Within r2SCAN, Ca2YZn in No. 99 is found to have a volume of the conventional unit cell of 126.7 Å³ and a number of formula units Z of 1. Within r2SCAN, Co2NiPt8 in C2/m is found to have a cell volume of 315.0 Å³, a number of formula units Z of 2 and a volume per atom of 14.32 Å³. Within r2SCAN, NaMo6Se8 in No. 148 is found to have a unit cell volume (hexagonal axes, Z = 3) of 964.4 Å³. Within PET-OMat-S (machine-learned potential), Cs4Na2Li2Te3Se in No. 42 is found to have a cell volume V (48 atoms) of 1802 Å³. Pd3Sn in No. 59 was studied in r2SCAN, where its volume of the conventional unit cell (8 atoms) equals 128.0 Å³. CuS in P42/mmc was studied in MACE-MPA-0 (machine-learned potential), where its volume of the conventional unit cell equals 72.11 Å³ and its number of atoms in the cell equals 4. Within r2SCAN, TiPd2Cu in No. 139 is found to have a cell volume (8 atoms) of 112.5 Å³. Within PBEsol, tetrataenite (NiFe) is found to have a unit-cell volume of 21.53 Å³ and a number of atoms in the cell of 2. Within r2SCAN+D4, P2S6Br2 in No. 41 is found to have a cell volume (40 atoms) of 1296 Å³ and a volume per atom of 32.39 Å³. Within LDA, Ta2RuCu in Cmmm is found to have a unit cell volume of 118.2 Å³ and a number of formula units Z of 2. Within r2SCAN+rVV10, Cs2Te in No. 62 is found to have a unit cell volume (12 atoms) of 583.2 Å³. SrIn2O4 in No. 14 was studied in r2SCAN, where its volume of the unit cell equals 840.6 Å³ and its number of formula units Z equals 8.